[r2SCAN with spin–orbit coupling] tetragonal HoSF (P4/nmm): S_undoped(900 K) = -442 uV/K
[HSE06 with spin–orbit coupling] Ca3Ir(CN)3 (P63/m): intrinsic a-axis thermopower at 900 K = -618 uV/K, intrinsic Seebeck coefficient along the c axis at 900 K = -426 uV/K
[HSE06 with spin–orbit coupling] trigonal SrMg5Bi4 (P-3m1): S_undoped(600 K) = -85 uV/K, S_undoped(900 K) = -80 uV/K
[r2SCAN with spin–orbit coupling] Li3TbBi2 (P-3m1) (remark: The undoped crystal's own electrons and holes change the coefficient by 10 μV/K or more up to 10²⁰ per cm³ at 300 K, up to 10²⁰ at 600 K and up to 10²⁰ at 900 K, and the second set's often at heavier doping and lower temperature too. Those values, of which some even have their sign reversed, hang on the overlap, and on giving electrons and holes the same relaxation time. r2SCAN can close a real gap. In the DFT code and without spin-orbit coupling, HSE06 gives these bands a gap of 0.02 eV): S_undoped(300 K) = -17 uV/K, S_undoped(600 K) = -24 uV/K, S_undoped(900 K) = -25 uV/K
[r2SCAN with spin–orbit coupling] rhombohedral TlTbTe2 (R-3m) (remark: The undoped crystal's own electrons and holes change the coefficient by 10 μV/K or more up to 10¹⁸ per cm³ at 900 K, and the second set's often at heavier doping and lower temperature too. Those values hang on the gap, and on giving electrons and holes the same relaxation time. r2SCAN usually makes a gap too narrow. In the DFT code and without spin-orbit coupling, HSE06 gives these bands a gap of 0.94 eV): intrinsic a-axis thermopower at 600 K = 34 uV/K, intrinsic a-axis thermopower at 900 K = -5 uV/K, intrinsic Seebeck coefficient along the c axis at 600 K = 553 uV/K, intrinsic Seebeck coefficient along the c axis at 900 K = 391 uV/K
[r2SCAN with spin–orbit coupling] Ca3SnH2 (Cmcm) (remark: The undoped crystal's own electrons and holes change the coefficient by 10 μV/K or more up to 10¹⁹ per cm³ at 600 K and up to 10²⁰ at 900 K, and the second set's often at heavier doping and lower temperature too. Those values, of which some even have their sign reversed, hang on the gap, and on giving electrons and holes the same relaxation time. r2SCAN usually makes a gap too narrow. HSE06 gives these bands a gap of 0.51 eV): intrinsic a-axis thermopower at room temperature = 465 uV/K, intrinsic a-axis thermopower at 600 K = 200 uV/K, intrinsic a-axis thermopower at 900 K = 64 uV/K, Seebeck coefficient S_b of the undoped material at room temperature = -339 uV/K, Seebeck coefficient S_b of the undoped material at 600 K = -205 uV/K, Seebeck coefficient S_b of the undoped material at 900 K = -152 uV/K
[r2SCAN with spin–orbit coupling] rhombohedral Ga7Te10 (R32) (remark: The undoped crystal's own electrons and holes change the coefficient by 10 μV/K or more up to 10¹⁹ per cm³ at 900 K, and the second set's often at heavier doping and lower temperature too. Those values hang on the gap, and on giving electrons and holes the same relaxation time. r2SCAN usually makes a gap too narrow. In the DFT code and without spin-orbit coupling, HSE06 gives these bands a gap of 1.58 eV): S_undoped(600 K) = -314 uV/K, S_undoped(900 K) = -243 uV/K
[r2SCAN with spin–orbit coupling] Bi4GeSe7 (P-3m1) (remark: The undoped crystal's own electrons and holes change the coefficient by 10 μV/K or more up to 10¹⁸ per cm³ at 300 K, up to 10¹⁹ at 600 K and up to 10²⁰ at 900 K, and the second set's often at heavier doping and lower temperature too. Those values, of which some even have their sign reversed, hang on the gap, and on giving electrons and holes the same relaxation time. r2SCAN usually makes a gap too narrow. HSE06 gives these bands a gap of 0.23 eV): intrinsic a-axis thermopower at room temperature = -82 uV/K, intrinsic Seebeck coefficient along the c axis at 600 K = 235 uV/K, intrinsic Seebeck coefficient along the c axis at 900 K = 258 uV/K
[HSE06 with spin–orbit coupling] cubic SrPtGe (P2_13): S_undoped(300 K) = 6 uV/K, S_undoped(600 K) = 13 uV/K, S_undoped(900 K) = 20 uV/K
[HSE06 with spin–orbit coupling] hexagonal zirconium monoxide: intrinsic a-axis thermopower at room temperature = -47 uV/K, intrinsic a-axis thermopower at 600 K = -69 uV/K, intrinsic a-axis thermopower at 900 K = -77 uV/K, intrinsic Seebeck coefficient along the c axis at room temperature = 148 uV/K, intrinsic Seebeck coefficient along the c axis at 600 K = 159 uV/K, intrinsic Seebeck coefficient along the c axis at 900 K = 155 uV/K
[HSE06 with spin–orbit coupling] Ca2AgSi3 (Fmmm): S_undoped(300 K) = -3 uV/K, S_undoped(600 K) = -6 uV/K, S_undoped(900 K) = -10 uV/K
[HSE06 with spin–orbit coupling] YSbSe3 (P21/m): S_undoped(600 K) = -178 uV/K, S_undoped(900 K) = -161 uV/K
[r2SCAN with spin–orbit coupling] tetragonal Sc2Rh5AlB2 (P4/mbm) (remark: The undoped crystal's own electrons and holes change the coefficient by 10 μV/K or more up to 10²¹ per cm³ at 300 K, up to 10²¹ at 600 K and up to 10²¹ at 900 K, and the second set's often at heavier doping and lower temperature too. Those values hang on the overlap, and on giving electrons and holes the same relaxation time. r2SCAN can close a real gap. HSE06 gives these bands no gap): intrinsic a-axis thermopower at room temperature = 45 uV/K, intrinsic a-axis thermopower at 600 K = 72 uV/K, intrinsic a-axis thermopower at 900 K = 80 uV/K, intrinsic Seebeck coefficient along the c axis at room temperature = 12 uV/K, intrinsic Seebeck coefficient along the c axis at 600 K = 9 uV/K, intrinsic Seebeck coefficient along the c axis at 900 K = -4 uV/K
[HSE06 with spin–orbit coupling] tetragonal Al2SiS (I-42d): S_undoped(900 K) = -506 uV/K
[HSE06 with spin–orbit coupling] V2Mo2O11 (R-3m): intrinsic a-axis thermopower at 900 K = -629 uV/K, intrinsic Seebeck coefficient along the c axis at 900 K = -551 uV/K
[r2SCAN with spin–orbit coupling] orthorhombic Cu2CdSnTe2Se2 (Fmm2) (remark: The undoped crystal's own electrons and holes change the coefficient by 10 μV/K or more up to 10¹⁹ per cm³ at 300 K, up to 10²⁰ at 600 K and up to 10²⁰ at 900 K, and the second set's often at heavier doping and lower temperature too. Those values, of which some even have their sign reversed, hang on the overlap, and on giving electrons and holes the same relaxation time. r2SCAN can close a real gap. HSE06 gives these bands a gap of 0.39 eV): S_undoped(300 K) = -18 uV/K, S_undoped(600 K) = -35 uV/K, S_undoped(900 K) = -33 uV/K